{"compound": "YAlCl6", "space_group": "C2, no. 5", "method": "optB88-vdW", "remark": "without LO-TO splitting", "highest-frequency Γ mode without LO–TO splitting [cm^-1]": 359}
{"compound": "Au2AsPO8", "space_group": "C2, no. 5", "method": "r2SCAN meta-GGA", "remark": "without LO-TO splitting", "highest-frequency Γ mode without LO–TO splitting [cm^-1]": 1034}
{"compound": "NaBiTi2O6", "space_group": "Imm2, no. 44", "system": "cell parameters taken from NaBiHf2O6", "method": "r2SCAN meta-GGA", "remark": "without LO-TO splitting", "highest-frequency Γ mode without LO–TO splitting [cm^-1]": 780}
{"compound": "Ca2Mn3As2O2", "space_group": "I-4m2, no. 119", "method": "r2SCAN meta-GGA", "remark": "without LO-TO splitting", "highest-frequency Γ mode without LO–TO splitting [cm^-1]": 544}
{"compound": "V2Sn", "space_group": "I4/mmm, no. 139", "system": "biaxially strained by +1% in the (100) plane", "method": "r2SCAN meta-GGA", "remark": "without LO-TO splitting", "highest-frequency Γ mode without LO–TO splitting [cm^-1]": 277}
{"compound": "CdAs2", "space_group": "I4122", "method": "r²SCAN+rVV10", "remark": "without LO-TO splitting", "highest-frequency Γ mode without LO–TO splitting [cm^-1]": 258}
{"compound": "Ti4NiAg", "space_group": "Cmmm, no. 65", "system": "cell parameters taken from Ti4PdAg", "method": "SevenNet-0 (machine-learned potential)", "remark": "without LO-TO splitting", "highest-frequency Γ mode without LO–TO splitting [cm^-1]": 236}
{"compound": "L11 PtPd", "space_group": "R-3m", "method": "r2SCAN meta-GGA", "remark": "without LO-TO splitting", "highest-frequency Γ mode without LO–TO splitting [cm^-1]": 213}
{"compound": "Ba2ScRuO6", "space_group": "Fm-3m, no. 225", "method": "r2SCAN meta-GGA", "remark": "without LO-TO splitting", "highest-frequency Γ mode without LO–TO splitting [cm^-1]": 757}
{"compound": "La4N2Se3", "space_group": "C2/m, no. 12", "method": "r²SCAN+rVV10", "remark": "without LO-TO splitting", "highest-frequency Γ mode without LO–TO splitting [cm^-1]": 571}
{"compound": "Cd2BeSeTe2", "space_group": "P3m1", "method": "DFT (PBEsol)", "remark": "without LO-TO splitting", "highest-frequency Γ mode without LO–TO splitting [cm^-1]": 506}
{"compound": "Mg2Zn3Se4Te", "space_group": "R3m, no. 160", "method": "r2SCAN meta-GGA", "remark": "without LO-TO splitting", "highest-frequency Γ mode without LO–TO splitting [cm^-1]": 339}